Calculated properties

Crystal	Symmetry	Theory	CIELAB lightness L*	a*	b* coordinate in CIELAB colour space	CIELAB chroma
CrFe2Pt	I4/mmm	r2SCAN meta-GGA	80	1	0.00	1
tetragonal Ga2Ru2Zn	P4/mbm	r2SCAN meta-GGA	73	4	3	5
orthorhombic Ca3Cu3Zn	Cmcm	r2SCAN meta-GGA	89	-3	11	12
tetragonal Ag3RuY4	P4/mmm	r2SCAN meta-GGA	75	-2	14	14
tetragonal AuPd4Zn3	P4/mmm	r2SCAN meta-GGA	80	2	2	3
Cu5GaAl2	I4/mmm	r2SCAN meta-GGA	82	2	1	2
tetragonal Au4BiSbSn2	I4/mmm	r2SCAN meta-GGA	93	-2	-2	3
tetragonal CoIr2MnTa2Zn2	P-4m2	r2SCAN meta-GGA	75	0.00	-1	1
tetragonal Mg3Pt12Si	P4/mmm	r2SCAN meta-GGA	84	-1	1	2
monoclinic AuSb	Cm	r2SCAN meta-GGA	93	0.00	0.00	1
cubic Cu2TiZn	F-43m	r2SCAN meta-GGA	73	-3	9	9
Mg2ZnGa9	P4/mmm	r2SCAN meta-GGA	96	1	0.00	1
Mg3In3Ga2	C2/m	r2SCAN meta-GGA	95	1	0.00	1
AgAu4Zn2	I4/mmm	r2SCAN meta-GGA	88	5	9	10
RbYCu2Sb2	P-3m1	r2SCAN+rVV10	70	5	3	5
Pd2AgAu	I4/mmm	r2SCAN meta-GGA	80	0.00	6	6